monoclinic GeO₆Zr₂ (space group C2/c) was studied in PET-MAD, harmonic, at constant volume, on a structure that the potential relaxed and DFT didn't, where its harmonic heat capacity at 298 K by a learned potential equals 163.8 J/(mol K).

Within a learned potential, harmonic, at constant volume, without any electrons' part, on a structure that the potential relaxed and DFT didn't, Cu2GaBS4 (space group I-4) is found to have a harmonic heat capacity at 298 K by a learned potential of 165.6 J/(mol K).

Within a learned potential, harmonic, at constant volume, without any electrons' part, on a structure that the potential relaxed and DFT didn't, rhombohedral CuGeIr₃Ru₂Ti₃ (space group R3m) (element: Ge) is found to have a harmonic heat capacity at 298 K by a learned potential of 230 J/(mol K).

Within PET-MAD, harmonic, at constant volume, on a structure that the potential relaxed and DFT didn't, Pb3ZrO5 (space group P21/c) is found to have a harmonic heat capacity at 298 K by a learned potential of 188.1 J/(mol K).

monoclinic AlLa₂Se₅ (space group Cm) was studied in PET-MAD, harmonic, at constant volume, on a structure that the potential relaxed and DFT didn't, where its harmonic heat capacity at 298 K by a learned potential equals 189.6 J/(mol K).

Within a learned potential, harmonic, at constant volume, without any electrons' part, on a structure that the potential relaxed and DFT didn't, rhombohedral NOTi₃ (space group R3c) is found to have a harmonic heat capacity at 298 K by a learned potential of 95.0 J/(mol K).

Within a learned potential, harmonic, at constant volume, without any electrons' part, on a structure that the potential relaxed and DFT didn't, orthorhombic Hf₅Nb₃ (space group Immm) is found to have a harmonic heat capacity at 298 K by a learned potential of 194.4 J/(mol K).

Within a learned potential, harmonic, at constant volume, without any electrons' part, on a structure that the potential relaxed and DFT didn't, monoclinic As₂₄CrSb₇Te₄₈ (space group Cm) is found to have a harmonic heat capacity at 298 K by a learned potential of 1944 J/(mol K).

monoclinic O₆SnTiY₂ (space group P2₁/m) was studied in PET-MAD, harmonic, at constant volume, on a structure that the potential relaxed and DFT didn't, where its harmonic heat capacity at 298 K by a learned potential equals 198 J/(mol K).

cubic Ga₁₁Si₁₂Sr₄ (space group Pm3̄n) (element: Sr) was studied in a learned potential, harmonic, at constant volume, without any electrons' part, on a structure that the potential relaxed and DFT didn't, where its harmonic heat capacity at 298 K by a learned potential equals 616 J/(mol K).

tetragonal Al₂InMn (space group P4/nmm) was studied in PET-OMat, harmonic, at constant volume, on a structure that the potential relaxed and DFT didn't, where its harmonic heat capacity at 298 K by a learned potential equals 91.2 J/(mol K).

Within PET-MAD, harmonic, at constant volume, on a structure that the potential relaxed and DFT didn't, YScF6 (space group P21/m) is found to have a harmonic heat capacity at 298 K by a learned potential of 168.0 J/(mol K).

Within PET-MAD, harmonic, at constant volume, on a structure that the potential relaxed and DFT didn't, LaY2GaO6 (space group Cmc21) is found to have a harmonic heat capacity at 298 K by a learned potential of 202 J/(mol K).

Within PET-MAD, harmonic, at constant volume, on a structure that the potential relaxed and DFT didn't, tetragonal GeHf₂N₄ (space group I4̄2d) is found to have a harmonic heat capacity at 298 K by a learned potential of 125.3 J/(mol K).

orthorhombic P₂RuZr (space group Pbcn) was studied in PET-MAD, harmonic, at constant volume, on a structure that the potential relaxed and DFT didn't, where its harmonic heat capacity at 298 K by a learned potential equals 88.4 J/(mol K).

orthorhombic N₄SiZr₂ (space group Pmma) was studied in PET-MAD, harmonic, at constant volume, on a structure that the potential relaxed and DFT didn't, where its harmonic heat capacity at 298 K by a learned potential equals 121.1 J/(mol K).

monoclinic O₄SnTa (space group C2/c) was studied in PET-MAD, harmonic, at constant volume, on a structure that the potential relaxed and DFT didn't, where its harmonic heat capacity at 298 K by a learned potential equals 115.8 J/(mol K).

Within PET-MAD, harmonic, at constant volume, on a structure that the potential relaxed and DFT didn't, trigonal Mg₂O₅Y₂ (space group P3̄m1) is found to have a harmonic heat capacity at 298 K by a learned potential of 173.7 J/(mol K).

monoclinic CaIn₂NiO₅ (space group C2/m) was studied in PET-OMat, harmonic, at constant volume, on a structure that the potential relaxed and DFT didn't, where its harmonic heat capacity at 298 K by a learned potential equals 187.2 J/(mol K).

MgPtMoO6 (space group P-1) was studied in PET-MAD, harmonic, at constant volume, on a structure that the potential relaxed and DFT didn't, where its harmonic heat capacity at 298 K by a learned potential equals 162.9 J/(mol K).

Within a learned potential, harmonic, at constant volume, without any electrons' part, on a structure that the potential relaxed and DFT didn't, cubic LaTe (space group Fm3̄m) (element: La, at: L) is found to have a harmonic heat capacity at 298 K by a learned potential of 48.8 J/(mol K).

Within PET-OMat, harmonic, at constant volume, on a structure that the potential relaxed and DFT didn't, Sr3RuO5 (space group P4/mbm) is found to have a harmonic heat capacity at 298 K by a learned potential of 192.6 J/(mol K).

orthorhombic GeIn₂PtS₅ (space group Cmcm) was studied in PET-MAD, harmonic, at constant volume, on a structure that the potential relaxed and DFT didn't, where its harmonic heat capacity at 298 K by a learned potential equals 204.3 J/(mol K).

Within a learned potential, harmonic, at constant volume, without any electrons' part, on a structure that the potential relaxed and DFT didn't, A15 NiV₃ is found to have a harmonic heat capacity at 298 K by a learned potential of 91.2 J/(mol K).